Computed values

According to r2SCAN+rVV10, Mn2SnO6 (P-31m) has a site magnetic moment (max.) of 2.43 Bohr magnetons, a saturation magnetization of 0.00 T and a ferromagnetic stabilization energy relative to the lowest competing magnetic order of -5 meV per magnetic atom.

At the DFT (r2SCAN) level, Ru$_2$CrGa (Fm$\bar{3}$m) shows a free-carrier plasma frequency of 3.23 eV, an RMS Fermi velocity of 1.80 ×10⁵ m/s and a figure of merit ρ$_{0λ}$ of 10.5 ×10⁻¹⁶ Ω m².

According to r2SCAN+rVV10, Ca2RuGa (R3m) has an absolute value of eQV_zz/h at the gallium nucleus of 48.8 MHz and a Ga NQR frequency ν$_{NQR}$ (highest line) of 24.4 MHz.

According to MACE-MPA-0 (machine-learned potential), Sr$_4$Ti$_3$O$_{10}$ (I4/mmm) ((110) biaxial strain, ε = -0.8%) has an atomic volume of 13 Å³/atom.

At the DFT (r2SCAN) level, the S$_{C}$–As$_{Si}$ complex in 4H-carborundum (P6$_3$mc) shows a binding energy E$_b$ for (As$_{Si}$–S$_{C}$) (q = +3) from As$_{Si}$ (q = +1) + S$_{C}$ (q = +2) (positive if bound) of -1.48 eV, a binding energy E$_b$ for (As$_{Si}$–S$_{C}$) (q = +2) from As$_{Si}$ (q = +1) + S$_{C}$ (q = +1) (positive if bound) of -0.32 eV and a binding energy E$_b$ for (As$_{Si}$–S$_{C}$) (q = +1) from As$_{Si}$ (q = +1) + S$_{C}$ (q = 0) (positive if bound) of 0.96 eV.

According to DFT (r2SCAN), TmCu2In (Fm-3m) has an average atomic basin volume of thulium from Bader analysis of 14.9 Å^3, an average atomic basin volume of copper from Bader analysis of 16.8 Å^3 and an average atomic basin volume of indium from Bader analysis of 20.7 Å^3.

At the r2SCAN+U level, Na$_4$Fe$_2$RuOsO$_{12}$ (P$\bar{1}$) shows a net spin moment of 0.4 Bohr magnetons per atom.

At the r2SCAN+rVV10 level, C7H9CuMo3N5O10 (P21/m) shows a ΔE$_{hull}$ of 190 meV atom⁻¹, an E$_{coh}$ of 5.05 eV/atom and a ρ of 3.00 g cm⁻³.

According to hybrid DFT (HSE06), the Sb$_{Cd}$ defect in CdHg$_2$Se$_3$ (Cc) (Sb doping level: 16.7%) has a calculated largest energy gap near the Fermi level of 0.518 eV and a calculated occupied-unoccupied gap of 0.000 eV.

At the DFT (r2SCAN) level, Ag$_2$Au (Cm) shows an elastic stiffness constant C$_{44}$ of 24.3 GPa, an elastic stiffness constant C$_{55}$ of 36.3 GPa, an elastic stiffness constant C$_{66}$ of 25.1 GPa, an elastic stiffness constant C$_{15}$ of -11.8 GPa, an elastic stiffness constant C$_{25}$ of 9.0 GPa and an elastic stiffness constant C$_{35}$ of 2.6 GPa.

According to hybrid DFT (HSE06), TlTa(PO4)2 (C2/m) has a calculated band gap of 4.6 eV.

According to DFT-LDA, a neutral H interstitial in Mg2Ag3In (Cmmm) (36-atom cell, from the pure elements) (remark: doubtful: it includes the strain energy of another functional's geometry) has a defect formation enthalpy ΔH$_f$ of 0.2 eV.

According to DFT (r2SCAN), Ti2SiP3 (P-4m2) has an optical dielectric constant (real part, 633 nm) of 21 and an absorptive part ε$_2$ of the complex permittivity for 633 nm light of 19.

At the DFT (PBEsol) level, MnP-type platinum monogermanide (Pnma) shows a softest optical mode frequency at q = 0 (negative if unstable) of 48.27 1/cm.

According to GW (G₀W₀@r2SCAN), Ba3SrCa2Mo2O12 (P-4m2) has a calculated band gap of 3.9 eV.

According to r2SCAN+rVV10, C$_{16}$H$_{13}$N$_3$O (Pc) has a nearest-neighbour H–N distance of 1.02 Å, a nearest-neighbour C–H distance of 1.08 Å, a nearest-neighbour C–O distance of 1.24 Å, a nearest-neighbour C–N distance of 1.31 Å and a minimum C–C interatomic distance of 1.37 Å.